When monoclinic ZrCuRbTe3 (space group P21/m) is calculated with r2SCAN+rVV10, the electronic density of states N(EF) with SO coupling is 0.017 per eV per atom.
When orthorhombic PuPdTlSe3 (space group Cmcm) is calculated with r2SCAN+rVV10, the electronic density of states N(EF) with SO coupling is 0.56 per eV per atom.